Within PET-OMATPES, in a cluster expansion on structures that the potential relaxed and DFT didn't, Ni2Zn3 (P4/m) is found to have a chemical ordering energy from a cluster expansion fitted to a machine-learning potential of 79 meV atom⁻¹.